Computed values

At the HSE06 hybrid DFT level, ordered Mg0.5Zn0.5Se (space group Cmmm) (1/1 superlattice) shows an average bond length from Zn to its 4 closest atoms of 2.482 Å.